1. orthorhombic dysprosium molybdenum boride DyMoB4 (Pbam), conduction electrons: r2SCAN + spin-orbit coupling (remark: The undoped crystal's own electrons and holes change the coefficient by 10 μV/K or more up to 10¹⁸ per cm³ at 300 K, up to 10²⁰ at 600 K and up to 10²⁰ at 900 K, and the second set's often at heavier doping and lower temperature too. Those values hang on the gap, and on giving electrons and holes the same relaxation time. r2SCAN usually makes a gap too narrow. In the DFT code and without spin-orbit coupling, HSE06 gives these bands a gap of 0.49 eV) Seebeck coefficient α for a doping density of 1e+18/cm³ at 900 K -15 μV K⁻¹, Seebeck coefficient α for a doping density of 1e+19/cm³ at 900 K -38 μV K⁻¹, Seebeck coefficient α for a doping density of 1e+20/cm³ at 900 K -196 μV K⁻¹, Seebeck coefficient α for a doping density of 1e+21/cm³ at 900 K -162 μV K⁻¹
2. rhombohedral silver gold fluoride AgAuF6 (R-3), hole transport: r2SCAN + spin-orbit coupling (remark: The undoped crystal's own electrons and holes change the coefficient by 10 μV/K or more up to 10¹⁸ per cm³ at 600 K and up to 10¹⁹ at 900 K, and the second set's often at heavier doping and lower temperature too. Those values hang on the gap, and on giving electrons and holes the same relaxation time. r2SCAN usually makes a gap too narrow. HSE06 gives these bands a gap of 1.39 eV) Seebeck coefficient α for a doping density of 1e+18/cm³ at 900 K 111 μV K⁻¹, Seebeck coefficient α for a doping density of 1e+19/cm³ at 900 K 342 μV K⁻¹, Seebeck coefficient α for a doping density of 1e+20/cm³ at 900 K 410 μV K⁻¹, Seebeck coefficient α for a doping density of 1e+21/cm³ at 900 K 217 μV K⁻¹
3. BaSe2O5 (P21/c), holes: HSE06 + spin-orbit coupling (remark: The holes are so heavy that they may hop rather than move in bands, which the calculation assumes) Seebeck coefficient α for a doping density of 1e+18/cm³ at 900 K 822 μV K⁻¹, Seebeck coefficient α for a doping density of 1e+19/cm³ at 900 K 624 μV K⁻¹, Seebeck coefficient α for a doping density of 1e+20/cm³ at 900 K 425 μV K⁻¹, Seebeck coefficient α for a doping density of 1e+21/cm³ at 900 K 226 μV K⁻¹
4. trigonal Er2O2S (P-3m1), hole transport: DFT-HSE06 Seebeck coefficient α for a doping density of 1e+18/cm³ at 900 K 725 μV K⁻¹, Seebeck coefficient α for a doping density of 1e+19/cm³ at 900 K 527 μV K⁻¹, Seebeck coefficient α for a doping density of 1e+20/cm³ at 900 K 329 μV K⁻¹, Seebeck coefficient α for a doping density of 1e+21/cm³ at 900 K 137 μV K⁻¹